Calculations on KBa2V2F11 (#12) with r²SCAN+U yield an effective mass of electrons along the crystallographic b axis of 16 m_0 and a me*[001] of 18 m_0. Calculations on Hg2I3Cl (Pmm2) with r²SCAN+rVV10 yield an effective mass of electrons along the crystallographic b axis of 0.19 m_0, an effective electron mass in the a direction of 0.24 m_0 and a me*[001] of 0.27 m_0.